First-principles data

At the DFT-r2SCAN level, gadolinium gallium nitride (Gd3GaN) (Pm-3m, No. 221) shows a unit cell volume of 110.8 Å³ and a number of atoms in the cell of 5.